Calculated properties

According to PBE+U, GdY<sub>2</sub>Zn<sub>4</sub>Sn<sub>4</sub> (Immm, No. 71) has a cell volume of 506.0 Å³ and a number of formula units Z of 2.
At the r²SCAN level, Ni<sub>4</sub>Rh<sub>3</sub>Zn (I4/mmm, No. 139) shows a conventional cell volume of 196.5 Å³ and a number of formula units Z of 2.
According to r²SCAN, ordered Rb<sub>0.8</sub>K<sub>0.2</sub>H (R-3m, No. 166) has a cell volume V (hexagonal axes) of 784.3 Å³ and a number of atoms in the cell of 30.
According to HSEsol, CsRbKSb (F-43m) has a unit-cell volume (16 atoms) of 653.3 Å³.
According to r2SCAN+rVV10, K<sub>2</sub>PdBi<sub>2</sub> (Cmmm, No. 65) has a volume of the unit cell of 323.3 Å³ and a number of atoms in the cell of 10.
At the r²SCAN level, AgIn5Ga2 (Cmcm) shows a volume of the conventional unit cell of 748.2 Å³ and a number of atoms in the cell of 32.
According to r²SCAN, Ti<sub>3</sub>Ru<sub>5</sub>P<sub>4</sub> (Pm, No. 6) has a unit cell volume (Z = 1) of 161.8 Å³.
At the r²SCAN level, WB (Pnma, No. 62) shows a unit cell volume (8 atoms) of 83.04 Å³.
At the PBEsol level, B2 AuCd (Pm-3m, No. 221) shows a unit-cell volume (2 atoms) of 36.68 Å³ and a volume per atom of 18.34 Å³.
At the r²SCAN level, WNi5Ir6 (Immm) shows a unit cell volume (24 atoms) of 309.4 Å³.
At the r²SCAN level, Cs3AlO3 (P21/c) shows a unit cell volume of 663.0 Å³ and a number of formula units Z of 4.
At the vdW-DF3-opt1 level, NbMoVCrC<sub>2</sub> (P4mm, No. 99) shows a volume of the unit cell (Z = 1) of 68.17 Å³ and a volume per atom of 11.36 Å³.
At the PBE+D3(BJ) level, Hf<sub>2</sub>ZrSnO<sub>8</sub> (I-42m, No. 121) shows a unit cell volume (24 atoms) of 272.9 Å³ and a volume per atom of 11.37 Å³.
According to HSE06, Ni2PdSn (P63/mmc) has a cell volume (Z = 2) of 114.8 Å³.
According to HSE12, GaAl3PNAs2 (Cm) has a volume of the conventional unit cell (16 atoms) of 295.0 Å³.
At the r²SCAN level, Zr<sub>2</sub>TiAuC (P4/mmm, No. 123) shows a conventional cell volume of 85.10 Å³ and a number of formula units Z of 1.
According to r²SCAN, Th2Mn2I (Cmcm) has a unit cell volume (Z = 4) of 545.4 Å³ and a volume per atom of 27.27 Å³.
According to r2SCAN+rVV10, Cs<sub>2</sub>CaMgBi<sub>2</sub> (Ibam, No. 72) has a unit cell volume (24 atoms) of 983.0 Å³.
At the r2SCAN+U level, LiNiPO<sub>4</sub> (Cmcm, No. 63) shows a unit-cell volume (Z = 4) of 267.4 Å³.
At the PBEsol level, PtAuCuZn (Pmmm, No. 47) shows a cell volume of 56.34 Å³ and a number of atoms in the cell of 4.
At the r²SCAN level, Ti<sub>2</sub>AlN (P6<sub>3</sub>/mmc, No. 194) shows a cell volume V (8 atoms) of 104.6 Å³.
At the MACE-MPA-0+D3(BJ) (machine-learned potential) level, LiO<sub>4</sub>I (I4<sub>1</sub>/a, No. 88) (remark: doubtful: it relaxed to a cell whose proportions differ from the given one's by over 8%) shows a unit cell volume of 316.4 Å³ and a number of formula units Z of 4.
According to PBE, TiMo<sub>3</sub>N<sub>2</sub> (Imm2, No. 44) has a volume of the unit cell (12 atoms) of 144.4 Å³.
According to PET-OMat-S (machine-learned potential), SrCaTe2 (P4/mmm) has a unit cell volume of 142.0 Å³ and a number of formula units Z of 1.